Calculations on U3Ni3Bi4 [I-43d] with PBEsol yield a net moment of 6.0 μB per formula unit. Calculations on Y2Ni2O5 [P21/c] with r2SCAN+U yield a net moment of 0.00 μB per formula unit. With r2SCAN+rVV10, we obtain for Sn$_{6}$PbGeS$_{8}$ [No. 6] a net moment of 0.00 μB per formula unit. Calculations on Cs$_{2}$PtSb$_{2}$ (cesium platinum antimonide) [No. 63] with r2SCAN+rVV10 yield a net moment of 0.00 μB per formula unit. With r²SCAN, we obtain for intermetallic CrFe$_{2}$Pt [No. 119] a net moment of 2.74 μB per formula unit. With SCAN, we obtain for LiTcO$_{2}$ (lithium technetium oxide) [No. 166] a net moment of 0.00 μB per formula unit. With PBE, we obtain for YAlHfO5 [C2/c] a net moment of 0.00 μB per formula unit. Calculations on intermetallic Rh$_{4}$In$_{3}$Ga [No. 123] with r²SCAN yield a net moment of 0.00 μB per formula unit.